First-principles data

Cr3BP in Cmcm, on the lattice of Cr3CP by PBEsol+DMFT -> electronic specific-heat coefficient γ 18.390 mJ/(mol K²)
CuAu-ordered Ga2AsP in P-4m2 by first-order quasi-harmonic phonons in HSE06 (with r²SCAN's k-mesh correction) -> B_Reuss at 300 K from HSE06 77.6 GPa, average linear thermal expansion coefficient at 300 K (HSE06) 5.5 ×10⁻⁶ K⁻¹, average Grüneisen parameter at 300 K (HSE06) 0.75, isobaric molar heat capacity at 300 K using the HSE06 hybrid functional 90.4 J/(mol K), thermal pressure coefficient γV at 300 K calculated with HSE06 1.29 MPa/K, vibrationally corrected HSE06 volume V at T = 300 K 21.76 Å3/atom; vs experimental value: GaP0.5As0.5 (alloy, F-43m): linear thermal expansion coefficient = 5.91 10⁻⁶/K (lattice constant measurements)
delafossite CuInO2 in R-3m by r²SCAN+U, harmonic, at constant volume -> harmonic lattice specific heat at T = 298 K at the r²SCAN+U level 80.0 J/(mol K)
Sr3PtBi2 in Pnma by r²SCAN+rVV10 -> convex hull distance ΔE_hull 40 meV atom⁻¹, cohesive energy per atom 3.86 eV/atom, density of states at the Fermi level 0.03 per eV per atom, Sommerfeld constant without mass enhancement 0.48 mJ/(mol K²), theoretical density 7.39 g cm⁻³, formation energy per atom including spin-orbit coupling -0.982 eV/atom
Cs2V2O6·H2O in Pbcm by r2SCAN -> heat capacity Cv at 50 K 84 J/(mol K), heat capacity Cv at 100 K 136 J/(mol K), heat capacity Cv at 200 K 194 J/(mol K), heat capacity Cv at 298 K 228 J/(mol K), heat capacity Cv at 600 K 276 J/(mol K), heat capacity Cv at 1000 K 296 J/(mol K)
FeSi in Pm-3m, at 12 GPa by r2SCAN -> mean linear thermal expansivity at 300 K 6.559 ×10⁻⁶ K⁻¹, Grüneisen parameter at 300 K 1.870, heat capacity at constant pressure (300 K) 40.68 J/(mol K), third-law entropy at 298.15 K 33.60 J/(mol K); vs experimental value: FeSi (P213) at ambient pressure: linear thermal expansion coefficient = 13 10⁻⁶/K (298 K), heat capacity = 11.4 cal/(mol K) (298 K), standard entropy = 11 cal/(mol K) (298 K)
CaRuCoSi2 in I-4m2, (1 0 0) surface, 6.0 Å thick film by PBEsol+DMFT (remark: doubtful: the k-mesh, or the interpolation on it, may be too coarse) -> electronic specific-heat coefficient γ 17.815 mJ/(mol K²)
Y6Zn2Sb in Immm by r2SCAN -> convex hull distance ΔE_hull 88 meV atom⁻¹, cohesive energy per atom 3.78 eV/atom, density of states at the Fermi level 0.60 per eV per atom, Sommerfeld constant without mass enhancement 12.78 mJ/(mol K²), theoretical density 5.26 g cm⁻³, formation energy per atom including spin-orbit coupling -0.424 eV/atom
triple perovskite LiBa3Os2O9 by r2SCAN -> convex hull distance ΔE_hull 15 meV atom⁻¹, cohesive energy per atom 5.49 eV/atom, density of states at the Fermi level 0.30 per eV per atom, Sommerfeld constant without mass enhancement 10.5 mJ/(mol K²), theoretical density 7.60 g cm⁻³, formation energy per atom including spin-orbit coupling -2.194 eV/atom
Y3AuN in Cmcm by r2SCAN -> convex hull distance ΔE_hull 64 meV atom⁻¹, cohesive energy per atom 5.26 eV/atom, density of states at the Fermi level 0.53 per eV per atom, Sommerfeld constant without mass enhancement 6.20 mJ/(mol K²), theoretical density 7.38 g cm⁻³, formation energy per atom including spin-orbit coupling -1.164 eV/atom
La2Zn2Al3 in C2/m by r2SCAN -> convex hull distance ΔE_hull 65 meV atom⁻¹, cohesive energy per atom 3.52 eV/atom, density of states at the Fermi level 0.43 per eV per atom, Sommerfeld constant without mass enhancement 7.07 mJ/(mol K²), theoretical density 5.28 g cm⁻³
Ta8W2Mo in C2/m by r2SCAN -> convex hull distance ΔE_hull 8 meV atom⁻¹, cohesive energy per atom 7.83 eV/atom, density of states at the Fermi level 0.83 per eV per atom, Sommerfeld constant without mass enhancement 21.4 mJ/(mol K²), theoretical density 16.63 g cm⁻³, formation energy per atom including spin-orbit coupling -0.082 eV/atom